* NpCo2 (R3m): DFT (r2SCAN) average Bader volume of Np 18.8 Å3, average Bader volume of Co 12.9 Å3
* Y3Fe2Ir4 (P-1): DFT (r2SCAN) yttrium 4d occupation number per atom 2.2, DOS-weighted average of E − EF over occupied Y 4d states -2.70 eV, iron 3d occupation number per atom 6.6, DOS-weighted average of E − EF over occupied Fe 3d states -3.10 eV, iridium 5d occupation number per atom 8.0, DOS-weighted average of E − EF over occupied Ir 5d states -2.96 eV